| Compound | Space group | Method | Density of electronic states g(E) within roughly 0.2 eV on either side of the Fermi level [states/eV per atom] | Spin polarization P close to the Fermi level [%] | Largest atomic spin magnetic moment [μ_B] |
|---|---|---|---|---|---|
| AuCoPd2As2 | P-4m2 | HISS | 0.369 | -10.00 | 2.562 |